DFT results

When CoGa2S4 (space group I-4) is calculated with hybrid DFT (HSE06) (remark: without scattering by spins), the κ_lat (a axis, 300 K, HSE06 BTE) is 15.67 W/m·K, the bb component of the lattice thermal conductivity tensor at 300 K (BTE with HSE06 force constants) is 15.67 W/m·K, the κL along c at 300 K (HSE06, phonon BTE) is 21.16 W/m·K, the isotropic average of κl at 300 K in the absence of isotopic disorder (HSE06 Boltzmann transport calculation) is 17.79 W/m·K and the κL along the highest-κL direction (BTE, HSE06, 300 K) is 21.16 W/m·K.
We ran hybrid DFT (HSE06) on Li4Ca3Si2N6 (space group C2/m) and found that its κ_lat (a axis, 300 K, HSE06 BTE) is 4.56 W/m·K, its bb component of the lattice thermal conductivity tensor at 300 K (BTE with HSE06 force constants) is 3.82 W/m·K, its κL along c at 300 K (HSE06, phonon BTE) is 4.57 W/m·K, its phonon mean-free-path at a normalised accumulated thermal conductivity of 0.5 at 300 K (Peierls–Boltzmann equation, HSE06) is 12.1 nm, its isotropic average of κl at 300 K in the absence of isotopic disorder (HSE06 Boltzmann transport calculation) is 4.39 W/m·K and its fractional four-phonon scattering rate Γ4/Γ_tot of heat-carrying phonons at 300 K from the HSE06 Boltzmann transport equation (BTE) is 9.9 %.
We ran hybrid DFT (HSE06) on Zr3Al3N (space group Fd-3m) (remark: without scattering by electrons; metallic, and in good metals electrons carry most of the heat; the lattice part leaves out scattering by electrons, so may be too high) and found that its κ_lat (a axis, 300 K, HSE06 BTE) is 8.82 W/m·K, its bb component of the lattice thermal conductivity tensor at 300 K (BTE with HSE06 force constants) is 8.82 W/m·K, its κL along c at 300 K (HSE06, phonon BTE) is 8.82 W/m·K, its isotropic average of κl at 300 K in the absence of isotopic disorder (HSE06 Boltzmann transport calculation) is 9.19 W/m·K and its κL along the highest-κL direction (BTE, HSE06, 300 K) is 8.82 W/m·K.